At the r2SCAN+rVV10 with HSE06 band edges level, the Ta2O5(100) [C2/c]/MoSe2(0001) [P63/mmc] interface shows an E_v(Ta2O5) - E_v(MoSe2) of -2.95 eV and an E_c(Ta2O5) - E_c(MoSe2) of 0.332 eV.